We ran r2SCAN with HSE06 band edges on F on S's site in NdCuS2 (P21/c) (site 4e at 0.09 0.73 0.5, in the growth that favours it most) and found that its formation energy (EF = Eg/2) is 1.41 eV.
We ran r2SCAN+rVV10 with HSE06 band edges on a C-on-Sb substitution (C_Sb) in orthorhombic K2AgSb (Cmcm) (at the allowed chemical potentials that minimize its formation energy) and found that its formation energy (EF = Eg/2) is 4.16 eV.
When a vacant B site (Va_B) in h-BN (at the allowed chemical potentials that minimize its formation energy) is calculated with r2SCAN+rVV10 with HSE06 band edges (remark: The perfect crystal gains by a distortion that a defect or a carrier set off in another calculation, so it is probably unstable at 0 K, and these numbers are for the undistorted form), the formation energy (EF = Eg/2) is 7.51 eV.
When antisite Te on the Se sublattice (Te_Se) in monoclinic Cu2Al2TeSe3 (C2) (4c site (0.25, 0.26, 0.75), most favorable growth conditions for this defect) is calculated with r2SCAN with HSE06 band edges, the formation energy (EF = Eg/2) is 0.07 eV.
We ran r2SCAN with HSE06 band edges on an Al-on-Mg substitution (Al_Mg) in orthorhombic MgCrO4 (Cmcm) (host decomposition products as atomic reservoirs) (remark: further charges may be stable) and found that its formation energy (EF = Eg/2) is 0.64 eV.
When antisite Sb on the Y sublattice (Sb_Y) in monoclinic YMo2SbO9 (C2/c) (Wyckoff 4e, fractional coordinates (0, 0.67, 0.25), defect formation energy minimized over allowed chemical potentials) is calculated with r2SCAN with HSE06 band edges (remark: further charges may be stable), the formation energy (EF = Eg/2) is 0.74 eV.
We ran r2SCAN with HSE06 band edges on a Mg-on-Sc substitution (Mg_Sc) in monoclinic YSc3Se6 (P2_1/m) (Wyckoff 2e, fractional coordinates (0.17, 0.25, 0.6), defect formation energy minimized over allowed chemical potentials) and found that its formation energy (EF = Eg/2) is -0.08 eV.
We ran r2SCAN+rVV10 with HSE06 band edges on an O-on-Se substitution (O_Se) in orthorhombic Bi2Se3 (4c site (0.22, 0.25, 0.3), most favorable growth conditions for this defect) and found that its formation energy (EF = Eg/2) is 0.68 eV.
When a vacant Sn site (Va_Sn) in monoclinic SnTaO3 (C2) (under growth conditions most conducive to the defect, on the 2a site at (0, 0.33, 0)) is calculated with r2SCAN with HSE06 band edges (remark: further charges may be stable; From another starting structure this defect rearranged the whole cell, so a lower form exists, its energies are upper limits, and its levels may be wrong), the formation energy (EF = Eg/2) is 0.86 eV.
When a Eu-on-Ga substitution (Eu_Ga) in orthorhombic Ga3Al2P3S3 (Pmm2) (Wyckoff site 2h, x = 0.5, y = 0.17, z = 0.49, growth conditions giving the lowest defect formation energy) is calculated with r2SCAN with HSE06 band edges, the formation energy (EF = Eg/2) is 2.89 eV.
We ran r2SCAN+rVV10 with HSE06 band edges on C vacancy in C14H14BrNO5 (P21) (site 2a at 0.17 0.65 0.69, in equilibrium with the phases into which the crystal would decompose) and found that its formation energy (EF = Eg/2) is 0.79 eV.
We ran r2SCAN+rVV10 with HSE06 band edges on an O-on-Se substitution (O_Se) in monoclinic Ba2P2Se6 (P2_1/c) (Wyckoff 4e, fractional coordinates (0.15, 0.2, 0.96), defect formation energy minimized over allowed chemical potentials) (remark: further charges may be stable) and found that its formation energy (EF = Eg/2) is 0.58 eV.